Calculated properties

1. Ni5 Pd1 [R32, No. 155]: EAM (force field) unit cell volume (hexagonal axes) 211.4 Å³, number of formula units Z 3, volume per atom 11.75 Å³
2. HfNbMn2 [P4/mmm]: SevenNet-0 (machine-learned potential) unit cell volume 59.92 Å³, number of atoms in the cell 4
3. Al6 Co3 Ni1 Rh2 [Immm, No. 71]: PET-OMat-S (machine-learned potential) unit cell volume 297.3 Å³, number of atoms in the cell 24, volume per atom 12.39 Å³
4. RbCrCl3 [C2/c]: PBE unit cell volume 568.2 Å³, number of atoms in the cell 20